- ordered InP0.5As0.5 (space group P2_1/m, No. 11): GFN1-xTB (tight binding) (remark: without LO-TO splitting) highest phonon wavenumber at q = 0 (without LO–TO splitting) 368 cm⁻¹
- lanthanum bismuth oxide (La3Bi5O12) (space group I-43m, No. 217): DFT-r2SCAN shortest Bi–O distance 2.07 Å, shortest La–O distance 2.40 Å
- amorphous W76Zr24: DFT-r2SCAN (remark: a learned potential made the glass; some cells are partly ordered; this method failed its lab check) κ_total at room temperature 5.55 W m-1 K-1, κe at room temperature 4.99 W m-1 K-1, κph at room temperature 0.56 W m-1 K-1
- strontium calcium oxide (SrCa5O6) (space group C2/m, No. 12): DFT-r2SCAN largest phonon frequency in the Brillouin zone 552 cm⁻¹, frequency of the highest longitudinal optical (LO) mode at the Γ point 552 cm⁻¹, mean phonon frequency 280 cm⁻¹, first-moment Debye temperature 536 K, largest gap in the vibrational density of states (VDOS) 0 cm⁻¹, ZPE 52.0 meV/atom
- Cu2ZnI2Cl2 (space group Cmm2, No. 35): DFT-PBEsol ΔEf -0.60 eV/atom
- Zr2Ir3CuSi4 (space group P-4m2), +2% biaxial strain in the (001) plane: optPBE-vdW (remark: doubtful) energy relative to the unstrained structure 3.708 meV/atom
- SmCoB5O10 (space group P2_1/c, No. 14): r2SCAN+U Weiss temperature neglecting the 4f magnetic moments 7.8 K
- lanthanum copper telluride (LaCuTe) (space group P4/nmm, No. 129): DFT-HSE06 lowest zone-center optical phonon frequency (negative if imaginary) -44.82 cm⁻¹
- potassium gold antimonide (K2AuSb) (space group Cmcm, No. 63): r2SCAN+rVV10 energy above the convex hull 0.0 meV/atom, cohesive energy per atom 2.70 eV/atom, calculated density 5.01 g/cm³, DFT+SOC formation energy -0.576 eV/atom
- Y4C5(010)/MgAg(110): r2SCAN+rVV10 ideal work of separation 1.66 J/m², shortest film–substrate distance 2.14 Å, Φ(film) − Φ(substrate) -1.24 eV
- strontium nickel silicide (SrNi5Si2) (space group Immm, No. 71): DFT-r2SCAN incompressibility 114 GPa
- AsH (space group Cm, No. 8): rev-vdW-DF2 (remark: doubtful) average nearest-neighbor distance ⟨dNN⟩ 1.538 Å, lattice parameter a 7.753 Å, unit cell dimension b 3.702 Å, lattice parameter c 4.579 Å, avg. 1NN shell distance (As site) 1.538 Å
- ordered BeS0.2Te0.8 (space group Imm2, No. 44): SCAN+rVV10 calculated minimum direct band gap 1.854 eV
- Cs2PaSI5 (space group I4mm, No. 107): r2SCAN shifted to the HSE06 gap+SOC calculated offset of the absorption onset above the band gap 0.14 eV, energy at which direct absorption first reaches 10 per micrometre 3.47 eV, direct optical absorption coefficient α at λ = 589 nm 0.00 per μm, maximum theoretical PV efficiency for a 0.5-micrometer-thick absorber (direct absorption only) 7.8 %
- Ba9Y2Si6O24 (space group R-3): DFT-r2SCAN 11 component of the elastic stiffness tensor in Voigt notation 149 GPa, 12 component of the elastic stiffness tensor in Voigt notation 50.7 GPa, 13 component of the elastic stiffness tensor in Voigt notation 42.1 GPa, 33 component of the elastic stiffness tensor in Voigt notation 155 GPa, 44 component of the elastic stiffness tensor in Voigt notation 44.4 GPa, 14 component of the elastic stiffness tensor in Voigt notation -0.8 GPa
- Ca3Ga5 (space group Cmcm), holes: r2SCAN+SOC (remark: The undoped crystal's own electrons and holes change the coefficient by 10 μV/K or more up to 10²¹ per cm³ at 300 K, up to 10²¹ at 600 K and up to 10²¹ at 900 K, and the second set's often at heavier doping and lower temperature too. Those values hang on the overlap, and on giving electrons and holes the same relaxation time. r2SCAN can close a real gap. HSE06 gives these bands no gap) thermoelectric power (TEP) at 900 K with doping of 1e+18 per cubic centimetre 20 uV/K, thermoelectric power (TEP) at 900 K with doping of 1e+19 per cubic centimetre 20 uV/K, thermoelectric power (TEP) at 900 K with doping of 1e+20 per cubic centimetre 20 uV/K, thermoelectric power (TEP) at 900 K with doping of 1e+21 per cubic centimetre 17 uV/K